Calculated properties

SrPdSi3 [I4mm, tetragonal] was studied in r2SCAN meta-GGA, where its cell volume equals 186.3 Å³ and its number of atoms in the cell equals 10.
YZnIn5 [P4/mmm, tetragonal] was studied in HSE06 hybrid DFT, where its unit-cell volume equals 172.2 Å³ and its number of atoms in the cell equals 7.
Pu [I4/mmm] was studied in DFT (PBEsol) (remark: doubtful), where its cell volume V equals 39.29 Å³ and its number of atoms in the cell equals 2.
Cu2SnBi [P3m1, trigonal] was studied in DFT (PBEsol), where its volume of the unit cell (Z = 4) equals 313.8 Å³.
LiCu2Ge [Fm-3m] was studied in r2SCAN meta-GGA, where its unit cell volume (16 atoms) equals 198.6 Å³.
Within r2SCAN+rVV10, LaBiPdS5 [P2_1, monoclinic] is found to have a volume of the conventional unit cell (Z = 2) of 347.5 Å³.
GdAl [Pbcm, orthorhombic] was studied in r2SCAN meta-GGA, where its cell volume V equals 386.9 Å³ and its number of atoms in the cell equals 16.
Within PBE+D3(BJ), PbZnO2 [P4/nmm, tetragonal] is found to have a volume of the unit cell of 145.0 Å³ and a number of formula units Z of 2.
Within EAM (force field), Fe5Co4Ni [P4/mmm, tetragonal] is found to have a unit-cell volume of 114.0 Å³ and a number of atoms in the cell of 10.
Within DFT (PBEsol), HfO2 [Pca2_1, orthorhombic] is found to have a volume of the unit cell (Z = 4) of 130.6 Å³.
Within MACE-MPA-0 (machine-learned potential), CuCl [I4_1/amd, tetragonal] is found to have a unit cell volume of 401.6 Å³ and a number of atoms in the cell of 16.
Within r2SCAN meta-GGA, Ba3Au2 [R-3, rhombohedral] is found to have a unit cell volume (hexagonal axes) of 1715 Å³, a number of atoms in the cell of 45 and a volume per atom of 38.11 Å³.
Within r2SCAN+U, Cr3V2O10 [C2/m, monoclinic] is found to have a volume of the unit cell (Z = 4) of 582.0 Å³.
Sn8C4AsPSe2 [Imm2, orthorhombic] was studied in r2SCAN meta-GGA, where its unit cell volume equals 591.6 Å³ and its number of atoms in the cell equals 32.
Within DFT (PBEsol), CaCdF4 [Cmmm, orthorhombic] is found to have a unit cell volume (Z = 2) of 185.4 Å³.
TiAgGa2 [P4/mmm] was studied in rSCAN, where its volume of the conventional unit cell equals 63.33 Å³ and its number of formula units Z equals 1.
Within DFT (PBE), Sc2AlP3 [P-6m2] is found to have a cell volume V of 110.1 Å³, a number of formula units Z of 1 and a volume per atom of 18.35 Å³.
Within DFT (PBE), V7WCN5 [Amm2, orthorhombic] is found to have a unit cell volume (Z = 2) of 279.8 Å³.
Within r2SCAN+rVV10, Ge3SbTe5 [P3m1, trigonal] is found to have a cell volume V (9 atoms) of 257.5 Å³.
Within r2SCAN meta-GGA, LaAu4Ga3 [P4/mmm] is found to have a unit-cell volume (Z = 1) of 161.0 Å³.
Within r2SCAN meta-GGA, YMgAl [P-62m, hexagonal] is found to have a unit cell volume of 213.6 Å³ and a number of formula units Z of 3.
Within DFT (PBE), Ni4InSi [P-6m2, hexagonal] is found to have a unit cell volume of 75.30 Å³ and a number of formula units Z of 1.
Within r2SCAN meta-GGA, Sc4LiZnGa2 [P4/mmm, tetragonal] is found to have a unit cell volume (8 atoms) of 150.9 Å³ and a volume per atom of 18.87 Å³.
Within r2SCAN meta-GGA, Cs2HgSn [Cmme] is found to have a unit cell volume (16 atoms) of 772.0 Å³ and a volume per atom of 48.25 Å³.
Within r2SCAN meta-GGA, TlCuOF [Ima2, orthorhombic] is found to have a cell volume V (Z = 4) of 245.6 Å³ and a volume per atom of 15.35 Å³.
FeCoNi2 [I4/mmm, tetragonal] was studied in optPBE-vdW, where its unit cell volume (8 atoms) equals 89.27 Å³.
ordered Ba0.5Ca0.5 [Cmmm, orthorhombic] was studied in r2SCAN meta-GGA, where its unit cell volume (4 atoms) equals 211.6 Å³.
Within PET-OMat-S (machine-learned potential), Zr2NbRu3Si3 [Amm2] is found to have a unit cell volume of 282.0 Å³ and a number of formula units Z of 2.
Within DFT (PBEsol), CaCu5 [P6/mmm, hexagonal] is found to have a unit cell volume (Z = 1) of 86.92 Å³ and a volume per atom of 14.49 Å³.
Co2NiSi6 [P-3m1, trigonal] was studied in PET-OMat-S (machine-learned potential), where its unit-cell volume equals 116.0 Å³ and its number of formula units Z equals 1.
Within DFT-LDA, L12 CoPt3 is found to have a unit cell volume of 55.19 Å³, a number of formula units Z of 1 and a volume per atom of 13.80 Å³.
SiO2 [P6222] was studied in DFT (PBEsol), where its unit cell volume (9 atoms) equals 124.7 Å³.